Computed values

r²SCAN gives Al5Au3Ca2 (Cmc21, orthorhombic) a hull distance of 39 meV per atom, a cohesive energy (E_coh) of 3.84 eV/atom, a DOS at E_F of 0.35 per eV per atom, a Sommerfeld parameter γ from the bare DOS at E_F of 8.3 mJ/(mol K²), a density of 6.96 g cm⁻³ and a spin-orbit-corrected formation energy per atom of -0.627 eV/atom.

r²SCAN predicts that Ni7Zr3As4 (C2/m, monoclinic) has a hull distance of 0.0 meV per atom, a cohesive energy (E_coh) of 5.09 eV/atom, a DOS at E_F of 0.53 per eV per atom, a Sommerfeld parameter γ from the bare DOS at E_F of 17.4 mJ/(mol K²) and a density of 8.40 g cm⁻³.

r²SCAN gives SnY3B (Pm-3m, cubic) a hull distance of 53 meV per atom, a cohesive energy (E_coh) of 4.96 eV/atom, a DOS at E_F of 0.26 per eV per atom, a Sommerfeld parameter γ from the bare DOS at E_F of 3.05 mJ/(mol K²), a density of 5.20 g cm⁻³ and a spin-orbit-corrected formation energy per atom of -0.599 eV/atom.

r²SCAN predicts that Mg3Ni6Ga2 (Im-3m) has a hull distance of 52 meV per atom, a cohesive energy (E_coh) of 3.79 eV/atom, a DOS at E_F of 0.47 per eV per atom, a Sommerfeld parameter γ from the bare DOS at E_F of 12.2 mJ/(mol K²) and a density of 6.16 g cm⁻³.